First-principles data

When NaLaRu2O6 in P4/mmm is calculated with DFT (r2SCAN), the cell volume V is 120.4 Å³ and the number of atoms in the cell is 10.
We ran GFN1-xTB (tight binding) on Al$_2$PAs in R3m, no. 160 and found that its cell volume (hexagonal axes) is 257.4 Å³ and its number of atoms in the cell is 12.
When Ti2Nb2Ru in I4/mmm is calculated with DFT (r2SCAN), the volume of the conventional unit cell is 162.4 Å³ and the number of formula units Z is 2.
We ran SevenNet-l3i5 (machine-learned potential) on La$_3$AgSiS$_7$ in P6$_3$, no. 173 and found that its unit cell volume is 556.0 Å³, its number of formula units Z is 2 and its volume per atom is 23.17 Å³.